Simulation summary

When CsCl-type cesium auride [Pm-3m] is calculated with HSE06 with spin–orbit coupling, the intrinsic carrier conc. (T = 600 K) is 2.3e+14 cm^-3 and the intrinsic carrier conc. (T = 900 K) is 1.8e+16 cm^-3.
When rock-salt SnSe [Fm-3m] is calculated with HSE06 with spin–orbit coupling, the intrinsic carrier conc. (T = 300 K) is 5.7e+17 cm^-3, the intrinsic carrier conc. (T = 600 K) is 8.9e+18 cm^-3 and the intrinsic carrier conc. (T = 900 K) is 2.9e+19 cm^-3.
We ran HSE06 with spin–orbit coupling on Ru1 Si1 Ti1 [Pnma] and found that its intrinsic carrier conc. (T = 300 K) is 1.1e+20 cm^-3, its intrinsic carrier conc. (T = 600 K) is 1.9e+20 cm^-3 and its intrinsic carrier conc. (T = 900 K) is 3.1e+20 cm^-3.
We ran r2SCAN with spin–orbit coupling on Ba1 Mg1 P2 Sr1 [Cmc21] and found that its intrinsic carrier conc. (T = 900 K) is 2.2e+16 cm^-3.
We ran r2SCAN with spin–orbit coupling on Ga2 In1 N3 [Cc] (remark: The undoped crystal's own electrons and holes change the coefficient by 10 μV/K or more up to 10¹⁸ per cm³ at 900 K, and the second set's often at heavier doping and lower temperature too. Those values hang on the gap, and on giving electrons and holes the same relaxation time. r2SCAN usually makes a gap too narrow. HSE06 gives these bands a gap of 1.92 eV) and found that its intrinsic carrier conc. (T = 900 K) is 3.4e+16 cm^-3.
When B2 RhGa [Pm-3m] is calculated with HSE06 with spin–orbit coupling, the intrinsic carrier conc. (T = 300 K) is 4.4e+21 cm^-3, the intrinsic carrier conc. (T = 600 K) is 4.4e+21 cm^-3 and the intrinsic carrier conc. (T = 900 K) is 4.4e+21 cm^-3.
When β-molybdenum digermanide is calculated with HSE06 with spin–orbit coupling, the intrinsic carrier conc. (T = 300 K) is 4.7e+20 cm^-3, the intrinsic carrier conc. (T = 600 K) is 5e+20 cm^-3 and the intrinsic carrier conc. (T = 900 K) is 5.5e+20 cm^-3.
We ran HSE06 with spin–orbit coupling on Pb7 Sn1 Te8 [Fm-3m] and found that its intrinsic carrier conc. (T = 300 K) is 7.7e+17 cm^-3, its intrinsic carrier conc. (T = 600 K) is 3.1e+18 cm^-3 and its intrinsic carrier conc. (T = 900 K) is 1e+19 cm^-3.